Computed values

Calculations on the orthorhombic TiSi (001)/chalcopyrite ZnSnSb2 (101) interface with r²SCAN+rVV10 (remark: this method failed a lab check: work of separation) yield a work of separation of 1.50 J/m2. Calculations on tantalum nickel phosphide (Ta5Ni4P4) (I4/m) with r²SCAN yield a first moment of the normalized tantalum partial phonon density of states of 141 cm⁻¹, a first moment of the normalized nickel partial phonon density of states of 205 cm⁻¹ and a first moment of the normalized phosphorus partial phonon density of states of 366 cm⁻¹.